r2SCAN+rVV10 with HSE06 band edges run on hexagonal CdSe(10-10) on a rhombohedral Bi2Te2S(0001) substrate finished: valence band offset ΔE_v (positive if lower in Bi2Te2S) = -0.301 eV, conduction band offset ΔE_c (positive if lower in Bi2Te2S) = 0.923 eV